First-principles data

Crystal, Symmetry, Functional, Result
AgPt3, "Cmmm, No. 65", r2SCAN, Fermi-level DOS including spin-orbit effects 0.81 per eV per atom
Bi6AgS9, "C2/m, No. 12", r²SCAN+rVV10, Fermi-level DOS including spin-orbit effects 0.12 per eV per atom
Hg3Ca5, "I4/mcm, No. 140", r2SCAN, Fermi-level DOS including spin-orbit effects 0.82 per eV per atom
michenerite (PdBiTe), -, r²SCAN+rVV10, Fermi-level DOS including spin-orbit effects 0.50 per eV per atom
PtIr2Mg3Gd2La, "Amm2, No. 38", r2SCAN, Fermi-level DOS including spin-orbit effects 0.54 per eV per atom
ReCeB4, "Pbam, No. 55", r2SCAN, Fermi-level DOS including spin-orbit effects 0.33 per eV per atom
Tl2MnBr5, P4/mmm, r²SCAN+U+rVV10, Fermi-level DOS including spin-orbit effects 0.16 per eV per atom
Pb2Au, "I4/mcm, No. 140", r2SCAN, Fermi-level DOS including spin-orbit effects 0.35 per eV per atom
PtLa3, "Cmcm, No. 63", r2SCAN, Fermi-level DOS including spin-orbit effects 1.30 per eV per atom; E_coh with spin-orbit coupling 4.83 eV/atom
IrSc3Ge3, "Cmcm, No. 63", r2SCAN, Fermi-level DOS including spin-orbit effects 0.64 per eV per atom
SnGa4Pt3La2, "P-4m2, No. 115", r2SCAN, Fermi-level DOS including spin-orbit effects 0.50 per eV per atom
IrRh15Fe4, "P4/mmm, No. 123", r2SCAN, Fermi-level DOS including spin-orbit effects 0.89 per eV per atom; E_coh with spin-orbit coupling 5.27 eV/atom
GaYb, "Pm-3m, No. 221", r2SCAN, Fermi-level DOS including spin-orbit effects 1.77 per eV per atom
Ta8VC4S8, R-3m, r2SCAN, Fermi-level DOS including spin-orbit effects 0.20 per eV per atom; E_coh with spin-orbit coupling 6.73 eV/atom
IrTeSe2, P1, r2SCAN, Fermi-level DOS including spin-orbit effects 0.04 per eV per atom
AlIrZr, "Pnma, No. 62", r2SCAN, Fermi-level DOS including spin-orbit effects 0.51 per eV per atom; E_coh with spin-orbit coupling 6.21 eV/atom